At the r2SCAN+rVV10 level, Na<sub>4</sub>MnPu<sub>3</sub>Se<sub>8</sub> in R-3m, rhombohedral shows a magnetic moment per formula unit of 19.00 μB.
At the HSEsol level, pyrite-type ruthenia (remark: in its own antiferromagnetic order) shows a total magnetic moment of 0.00 μB per formula unit.
At the r²SCAN level, MgNiAl<sub>5</sub> in Pmmn, orthorhombic shows a net moment of 0.00 μB/formula unit.
At the GGA-PBEsol level, MnCoGa in I4mm, tetragonal shows a total magnetic moment per formula unit of 4.29 μB.
At the r²SCAN level, Y<sub>2</sub>Pt<sub>4</sub>AlSi<sub>3</sub> in P-4m2, tetragonal shows a total magnetization per formula unit of 0.00 μB.
According to r²SCAN, Ta<sub>9</sub>Cd<sub>2</sub>C<sub>9</sub> in I4/mmm, tetragonal has a total spin moment per formula unit of 0.00 μB.
According to r²SCAN, defect chalcopyrite zinc gallium telluride has a net moment per formula unit of 0.00 μB.
At the r²SCAN level, Mn<sub>13</sub>Si<sub>2</sub> in Cmmm, orthorhombic shows a magnetic moment of 3.57 μB per formula unit.
At the r²SCAN level, WPd12 in Im-3 shows a magnetic moment per formula unit of 0.00 μB.
According to r²SCAN, Cu<sub>16</sub>Ga<sub>15</sub>WSe<sub>24</sub>S<sub>8</sub> in P1, triclinic (remark: the magnetic order is undecided) has a magnetic moment per formula unit of 1.00 μB.
According to r²SCAN, Sr3ZrO5 in P-1 has a magnetic moment of 0.00 μB per formula unit.
At the r2SCAN+rVV10 level, AuSbS<sub>2</sub> in P2<sub>1</sub>, monoclinic shows a total magnetic moment per formula unit of 0.00 μB.